- HfZrO4 (Pc), Al on Hf's site next to Al on Zr's site, an ordered alloy: HSE06 binding energy for Fermi energy at mid-gap (energy cost of separating the pair) 0.19 eV, binding energy for Fermi energy at the conduction band edge (energy cost of separating the pair) 0.19 eV
- Ni(111)/KTaO3(110) stack: r2SCAN+rVV10 metal–substrate distance 1.44 angstrom
- BrF3RbSb (P-1), vacant fluorine site, atomic position 2i: 0.22, 0.26, 0.7: r2SCAN with HSE06 band edges zero-phonon line energy E_ZPL for capture of a hole by the defect with charge 0 2.63 eV, Franck–Condon relaxation energy on hole trapping by the 0 charge state 1.93 eV, average phonon energy ⟨ħω⟩ for hole trapping at a defect of charge 0 16 meV, lower bound on the HR factor for hole capture at charge 0 122.9, classical barrier height Eb for nonradiative h⁺ capture at q = 0 0.06 eV
- Cu4Pr3Si4 (Immm): r2SCAN (remark: 4f moments left out) total magnetic moment per atom 0.00 μ_B/atom